First-principles data

According to r2SCAN+rVV10, NbV2Se2S4 [P3m1] has a spin polarisation of the current of 10 %.

According to r2SCAN+rVV10, TiTa4S10 [R3m] has a spin polarisation of the current of 20 %.

At the r2SCAN+rVV10 level, Rb3AgU2Se6 [C2/m] shows a spin polarisation of the current of 100 %.

According to r2SCAN+rVV10, Ag2TaF8 [C2/m] has a spin polarisation of the current of -100 %.